{"compound": "SrMoF6", "space_group": "P312", "method": "BLYP", "magnetic moment [μB per formula unit]": 2.0}
{"compound": "PbSO4", "space_group": "Cmcm", "method": "DFT-r2SCAN", "total spin moment [μB/formula unit]": 0.00}
{"compound": "ScMnSi", "space_group": "Pnma", "method": "MVS", "magnetic moment per formula unit [μB]": 0.00}
{"compound": "Rh6Al7", "space_group": "R-3m", "method": "DFT-PBE", "net magnetic moment per formula unit [μB]": 0.00}
{"compound": "CsCl-type TaRu", "method": "DFT-PBE", "net moment [μB/formula unit]": 0.00}
{"compound": "telluronevskite (Bi3TeSe2)", "space_group": "P-3m1", "method": "r²SCAN+rVV10", "magnetic moment [μB/formula unit]": 0.00}
{"compound": "MnFePtNi9", "space_group": "Amm2", "method": "DFT-PBE", "remark": "another spin order may be lower", "net magnetic moment per formula unit [μB]": 11.97}
{"compound": "Ba4CuN3", "space_group": "P-6m2", "method": "DFT-r2SCAN", "total spin moment per formula unit [μB]": 0.00}